Simulation summary

cubic AcAs in Fm-3m, temperature: 900, bands: hse06, carriers: electrons, doping: 19 | strained cells' stresses (r²SCAN) | longitudinal elastic modulus (AMSET input) 118 GPa
trigonal ZrSnSe4 in P-3m1, temperature: 600, bands: hse06, carriers: electrons, doping: 19 | strained cells' stresses (r²SCAN+rVV10) | longitudinal elastic modulus (AMSET input) 62 GPa
hexagonal lanthanum oxysulfide | strained cells' stresses (r²SCAN) | longitudinal elastic modulus (AMSET input) 175 GPa
rhombohedral ordered Sn0.5Ge0.5Te in R3m | strained cells' stresses (r²SCAN) | longitudinal elastic modulus (AMSET input) 37 GPa